{"formula": "SnSe grown in a hydrogen ambient (10^−2.5 bar, 325 °C, anion share 1) with Na at a doping level of 10^18.15 cm⁻³ and given a post-growth anneal at 275 °C", "xc": "HSE (33% exact exchange) defect energies in mass action", "log10 of the holes per cm³": 18.30, "supersaturation [eV]": -0.157}
{"formula": "GaAs:Zn (N_Zn = 10^17 cm⁻³, T_growth = 650 °C, anion share = 0.3)", "xc": "VASP (PBEsol with hybrid band edges)", "log10 of the holes per cm³": 16.98, "log10 of the solubility per cm³": 19.24, "supersaturation [eV]": -0.827}
{"formula": "4H-SiC, doped with 10^18.4 cm⁻³ Al, grown at 2050 °C with anion share 1 and 10^−1 bar of hydrogen, annealed at 2050 °C", "xc": "Our DFT code (r2SCAN)", "remark": "hydrogen from H2 or its compound with the anion, whichever gives it the lower chemical potential", "log10 of the holes per cm³": 17.75, "acceptor level [eV]": 0.160, "supersaturation [eV]": -1.64}
{"formula": "WS₂:Nb (N_Nb = 10^18.4 cm⁻³, T_growth = 900 °C, anion share = 0)", "xc": "HSE06 defect energies in mass action", "log10 of the holes per cm³": 17.34, "supersaturation [eV]": -0.688}
{"formula": "GaAs:Be (N_Be = 10^20 cm⁻³, T_growth = 400 °C, anion share = 0.65)", "xc": "VASP (PBEsol with hybrid band edges)", "log10 of the holes per cm³": 19.62, "acceptor level [eV]": 0.0202, "supersaturation [eV]": 0.138}
{"formula": "GaSe:Zn (N_Zn = 10^17.55 cm⁻³, T_growth = 800 °C, anion share = 1)", "xc": "VASP (PBEsol with hybrid band edges)", "log10 of the holes per cm³": 15.59, "log10 of the compensating charge per cm³": 16.86, "supersaturation [eV]": -0.0565}
{"formula": "MoSe2, doped with 10^18 cm⁻³ Nb, grown at 1100 °C with anion share 0.7", "xc": "VASP (PBEsol with hybrid band edges)", "log10 of the holes per cm³": 17.32, "acceptor level [eV]": 0.147, "log10 of the solubility per cm³": 20.77, "supersaturation [eV]": -1.34}
{"formula": "CuI, doped with 10^15 cm⁻³ Li, grown at 300 °C with anion share 1", "xc": "VASP (PBEsol with hybrid band edges)", "log10 of the holes per cm³": 19.34, "log10 of the compensating charge per cm³": 17.39, "log10 of the solubility per cm³": 21.36, "supersaturation [eV]": -0.724}
{"formula": "600 °C-annealed CdTe with a ZnTe content of 10% and lithium doping of 10^18.9 cm⁻³ (growth conditions: 1000 °C, anion share 0.5, 10^0 bar hydrogen)", "xc": "VASP (PBEsol with hybrid band edges)", "log10 of the holes per cm³": 17.36, "acceptor level [eV]": 0.0493, "log10 of the solubility per cm³": 21.39, "supersaturation [eV]": -0.507}
{"formula": "InP:Zn (N_Zn = 10^18.5 cm⁻³, T_growth = 480 °C, anion share = 0.8)", "xc": "VASP (PBEsol)", "log10 of the holes per cm³": 18.43, "log10 of the compensating charge per cm³": 13.88, "log10 of the solubility per cm³": 17.97, "supersaturation [eV]": 0.118}
{"formula": "MoS₂:Nb (N_Nb = 10^17.6 cm⁻³, T_growth = 1100 °C, anion share = 0.6)", "xc": "VASP (PBEsol)", "log10 of the holes per cm³": 17.33, "acceptor level [eV]": 0.0980, "log10 of the solubility per cm³": 20.84, "supersaturation [eV]": -1.45}
{"formula": "Ge, doped with 10^20.29 cm⁻³ Ga, grown at 700 °C", "xc": "VASP (PBEsol with hybrid band edges)", "log10 of the holes per cm³": 20.29}
{"formula": "10% CdTe-alloyed ZnTe (dopant: As at 10^16.65/cm³, T_growth: 1000 °C, anion share: 0.2, hydrogen pressure during growth: 10^0 bar)", "xc": "VASP (PBEsol with hybrid band edges)", "log10 of the holes per cm³": 17.12, "acceptor level [eV]": 0.0519, "log10 of the solubility per cm³": 19.55, "supersaturation [eV]": -1.28}
{"formula": "solid solution of 35% Ge in Si grown at 800 °C and containing 10^20 Ga dopant atoms per cm³", "xc": "VASP (PBEsol with hybrid band edges)", "log10 of the holes per cm³": 20.00, "log10 of the compensating charge per cm³": 15.44, "supersaturation [eV]": 0.0775}
{"formula": "ZnTe, doped with 10^18.3 cm⁻³ As and 10^17 cm⁻³ Cl, grown at 625 °C with anion share 0.8", "xc": "VASP (PBEsol with hybrid band edges)", "log10 of the holes per cm³": 17.97, "log10 of the solubility per cm³": 17.57, "supersaturation [eV]": 0.247}
{"formula": "WSe2, doped with 10^20.5 cm⁻³ Nb, grown at 1100 °C with anion share 0.3 and 10^−3.5 bar of hydrogen, annealed at 425 °C", "xc": "HSE06 defect energies with mass action", "log10 of the holes per cm³": 20.50, "log10 of the solubility per cm³": 21.03, "supersaturation [eV]": -0.353}